Q: What does r2SCAN with spin–orbit coupling give for CrLi6I8 (space group I4/mmm)?
A: The spin magnetisation is 0.11 T.

Task: estimate the r2SCAN+rVV10 result for C11H14N2OS (space group P-1).
Answer: field gradient Vzz (O) -15.5 ×10²¹ V/m², field gradient's asymmetry (O) 0.07, quadrupole coupling size (O) 9.57 MHz, highest NQR line (O) 2.87 MHz, field gradient Vzz (S) 20.3 ×10²¹ V/m² and field gradient's asymmetry (S) 0.76

Q: What does DFT (r2SCAN) give for PdLa2N (space group Cmcm)?
A: The absorption of a small sphere in water (400 to 700 nm) is 21 μm²/μm³ and the absorption of a small sphere in water (700 to 1350 nm) is 9.0 μm²/μm³.

Task: estimate the DFT (r2SCAN) result for the (10-12) face of Mg2SrP2 (space group P-3m1) (terminated by a half-occupied layer of Sr, with Mg beneath).
Answer: surface energy 0.85 J/m2

Q: What does DFT (r2SCAN) give for the (10-10) face of CsNO3 (space group P3_1) (O-terminated, with O and O beneath and, on the other side, O-terminated, with O, O and 2 N beneath)?
A: The mean surface energy is 0.17 J/m², the filled surface states above valence top is 0.40 eV and the mean tensile surface stress averaged over directions is 0.1 N/m.

Q: What does strained cells' stresses (r2SCAN) give for GaCdSbS (space group R3m) (temperature: 300, bands: hse06, carriers: electrons, doping: 18)?
A: The longitudinal modulus, as AMSET was given it is 91 GPa.

Task: estimate the r2SCAN+rVV10 result for C16H8Cl2Cu2N4O2 (space group P-1).
Answer: quadrupole coupling size (O) 10.3 MHz, highest NQR line (O) 3.10 MHz, field gradient Vzz (Cl) 7.29 ×10²¹ V/m², field gradient's asymmetry (Cl) 0.98, quadrupole coupling size (Cl) 14.4 MHz and highest NQR line (Cl) 8.27 MHz

Q: What does DFT (r2SCAN) give for ZnThAsN (space group R-3m)?
A: The volume is 19.2 Å³/atom.

Task: estimate the r2SCAN+rVV10 result for BaSrAu2Bi2 (space group P-3m1) (remark: metallic, and in good metals electrons carry most of the heat).
Answer: bulk over shear modulus 1.82, longitudinal sound speed 2.99 km/s, transverse sound speed 1.68 km/s, mean sound speed 1.87 km/s, Debye temperature 178 K and minimum lattice thermal conductivity 0.36 W/(m K)

Task: estimate the DFT (r2SCAN) result for ZnCaSi2N4 (space group I-4) (temp. 600 K).
Answer: median free path (heat carriers) 19 nm, median speed (heat carriers) 4.7 km/s and median lifetime (heat carriers) 4.2 ps

Task: estimate the DFT (r2SCAN) result for Mn2SrBa2O8 (space group R-3m) (ε_biax = +1.5% in the (0001) plane).
Answer: lowest optical phonon at the zone centre (negative if imaginary) -53.78 cm⁻¹

Q: What does hybrid DFT (HSE06) give for Er2MgGe2 (space group P4/mbm) (remark: 4f levels left out)?
A: The calculated band gap is 0.00 eV.

Task: estimate the HSE06 with spin–orbit coupling result for p-type transport in Ir5Sc2SiB2 (space group P4/mbm).
Answer: Seebeck coefficient at 900 K (doping 1e+18 per cm³) -44 μV/K, Seebeck coefficient at 900 K (doping 1e+19 per cm³) -44 μV/K, Seebeck coefficient at 900 K (doping 1e+20 per cm³) -45 μV/K and Seebeck coefficient at 900 K (doping 1e+21 per cm³) -52 μV/K

Q: What does PET-OMat-S (machine-learned potential) give for CrP2 (space group P63/mmc)?
A: The lowest optical phonon at the zone centre (negative if imaginary) is 119.1 cm⁻¹.

Task: estimate the r2SCAN with spin–orbit coupling result for SrYCuTe3 (space group Cmcm) (remark: The undoped crystal's own electrons and holes change the coefficient by 10 μV/K or more up to 10¹⁹ per cm³ at 900 K, and the second set's often at heavier doping and lower temperature too. Those values hang on the gap, and on giving electrons and holes the same relaxation time. r2SCAN usually makes a gap too narrow. HSE06 gives these bands a gap of 0.97 eV).
Answer: undoped Seebeck coefficient with scattering by density of states (600 K) 72 μV/K and undoped Seebeck coefficient with scattering by density of states (900 K) -25 μV/K

Task: estimate the DFT (r2SCAN) result for Pd6SiAs2 (space group P-62m).
Answer: wavelength (dip in reflectance) 690 nm and reflectance (dip in reflectance) 53 %

Q: What does r2SCAN with HSE06 band edges give for Al on Sn's site in Sn(SeO3)2 (space group P21/c) (in the growth that favours it most) (remark: further charges may be stable)?
A: The formation energy with Fermi level at valence band top (charge 0) is 1.38 eV and the formation energy with Fermi level at valence band top (charge -1) is 2.58 eV.

Q: What does DFT (r2SCAN) give for WSi (space group P4/nmm) (spin polarisation off)?
A: The density is 12.58 g/cm³, the cohesive energy is 6.55 eV/atom and the states at Fermi level is 0.192 per eV per atom.

Q: What does DFT (r2SCAN) give for SnTiY2O7 (space group Imma)?
A: The energy above hull is 10 meV/atom, the cohesive energy is 6.52 eV/atom, the density is 5.63 g/cm³ and the formation energy with spin-orbit coupling is -3.240 eV/atom.

Q: What does r2SCAN+rVV10 give for Hg2LiBr5 (space group P1)?
A: The energy above hull is 53 meV/atom, the cohesive energy is 2.10 eV/atom, the density is 5.76 g/cm³ and the formation energy with spin-orbit coupling is -0.785 eV/atom.

Task: estimate the PET-OMat-S (machine-learned potential) result for NiAs-type AlAs (space group P63/mmc).
Answer: lowest optical phonon at the zone centre (negative if imaginary) 140.0 cm⁻¹

Q: What does hybrid DFT (HSE06) give for EuSiTeO6 (space group P312)?
A: The calculated band gap is 0.63 eV.

Task: estimate the DFT (r2SCAN) result for HfZrAuIn (space group P4mm).
Answer: field gradient Vzz (Hf) 12.1 ×10²¹ V/m², field gradient's asymmetry (Hf) 0.00, quadrupole coupling size (Hf) 983 MHz, highest NQR line (Hf) 211 MHz, field gradient Vzz (Zr) 3.17 ×10²¹ V/m² and field gradient's asymmetry (Zr) 0.00

Task: estimate the r2SCAN+rVV10 result for TiSe3 (space group P2_1/m).
Answer: layer spacing in the crystal 9.19 Å and shortest contact between layers 3.87 Å

Task: estimate the hybrid DFT (HSE06) result for K2S5 (space group P2_12_12_1).
Answer: electronic permittivity 3.93, refractive index 1.98, birefringence 0.120, reflectance below the gap 0.108 and electronic polarisability 21.0 Å³ per formula unit

Task: estimate the DFT (r2SCAN) result for cubic Ag3PO4.
Answer: electrons per atom (filled shells, Ag 4d) 9.9, band centre from the valence band top (filled shells, Ag 4d) -2.26 eV, electrons per atom (filled shells, P 3p) 1.1, band centre from the valence band top (filled shells, P 3p) -6.41 eV, electrons per atom (filled shells, O 2p) 5.1 and band centre from the valence band top (filled shells, O 2p) -4.32 eV

Task: estimate the r2SCAN with spin–orbit coupling result for electron transport in metamunirite (VNaO3) (remark: The electrons are so heavy that they may hop rather than move in bands, which the calculation assumes).
Answer: highest power factor over relaxation time (300 K) 19 ×10¹⁰ W/(m K² s), highest power factor over relaxation time (600 K) 30 ×10¹⁰ W/(m K² s) and highest power factor over relaxation time (900 K) 33 ×10¹⁰ W/(m K² s)

Task: estimate the DFT (r2SCAN) result for VCdNaO4 (space group Cmcm).
Answer: strongest infrared line 736 cm-1, strongest infrared line's intensity 1394 km/mol, total infrared intensity 4574 km/mol and highest polar longitudinal frequency 960 cm-1

Q: What does HISS give for BeMg2O3 (space group Imm2)?
A: The calculated smallest direct gap is 6.902 eV.

Task: estimate the PBEsol+DMFT at 600 K, paramagnetic result for Ta3Mg5N8 (space group R-3m).
Answer: mass enhancement by DMFT 1.05, electronic heat capacity coefficient γ by DMFT, per formula unit 6.6 mJ/(mol K²), instantaneous local moment by DMFT 1.47 μB, lasting local moment by DMFT 0.06 μB and paramagnet's gap by DMFT 0.0 eV

Task: estimate the DFT (LDA) result for InCd2AuSe4 (space group I-42m).
Answer: energy of formation -0.38 eV/atom

Q: What does DFT (r2SCAN) give for Ti5V4C6 (space group C2/m)?
A: The volume is 11.1 Å³/atom.